- CaLuVO4 in Aem2, orthorhombic: PBE+U (remark: another spin order may be lower) total magnetic moment 2.00 μB per formula unit
- LuAlF6 in P2_1/c, monoclinic: DFT-r2SCAN total spin moment 0.00 μB/formula unit
- boron phosphate in C222_1, orthorhombic: PBE0 total spin moment per formula unit 0.00 μB
- UIrGe in Pnma, orthorhombic: DFT-PBE magnetic moment 0.00 μB/formula unit
- RbAl(SO3)(OH)2 in Ama2, orthorhombic: DFT-r2SCAN net magnetic moment 0.00 μB/formula unit
- Eu5Ga2Al3Sn in P-6m2, hexagonal: PBE+U total spin moment 0.00 μB per formula unit
- Fe5B2P in I4/mcm, tetragonal: DFT-r2SCAN total magnetic moment 11.11 μB/formula unit
- Ba2Pt2I in P63/mmc: DFT (LDA) magnetic moment 0.00 μB per formula unit
- MnFeAl2F10 in C2/m: DFT-PBEsol (remark: another spin order may be lower) net moment per formula unit 9.00 μB
- CaY2Te2Se2 in P2/m, monoclinic: DFT-r2SCAN net moment 0.00 μB/formula unit
- phosphorus monoxide in P-3m1, trigonal: r²SCAN+rVV10 magnetic moment 0.00 μB/formula unit
- magnesium antimonate in P4_2/mnm, tetragonal: DFT-HSE06 magnetic moment 0.00 μB/formula unit
- LaTa4B4C in Pmmn, orthorhombic: DFT-PBE magnetic moment 0.00 μB per formula unit
- NaCl-type scandium arsenide: r²SCAN+rVV10 net moment m per formula unit 0.00 Bohr magnetons
- Y2ReC2 in Pnma: DFT-r2SCAN magnetic moment per formula unit 0.00 μB
- GdMgAg in P-62m: DFT-r2SCAN net moment m per formula unit 0.00 Bohr magnetons
- Pa2PbC in P4/nmm: DFT-r2SCAN magnetic moment 0.00 μB per formula unit
- CoPd2 in Immm, orthorhombic: DFT-r2SCAN magnetic moment per formula unit 2.73 μB
- Cu2NiGeS4 in Fmm2, orthorhombic: DFT-HSE06 (remark: doubtful; other calculations of this phase find no net moment) total magnetic moment 2.00 μB/formula unit
- Sr2Co2SnO7 in P-421m: PBE+U total magnetic moment per formula unit 0.00 μB
- Np2O4F in R-3m, rhombohedral: DFT-r2SCAN magnetic moment 5.00 μB per formula unit
- Li2Y6N7 in R-3m, rhombohedral: DFT-PBEsol total magnetic moment 0.00 μB per formula unit
- Rb3Bi3O8 in P-3m1: DFT-r2SCAN magnetic moment per formula unit 0.00 μB
- Co3Si in Fm-3m, cubic: DFT-HSE06 magnetic moment 4.55 μB per formula unit